DFT results

NaFePb2O6 (R3) was studied in HSE, where its unit cell volume (hexagonal axes) equals 397.7 Å³ and its number of atoms in the cell equals 30.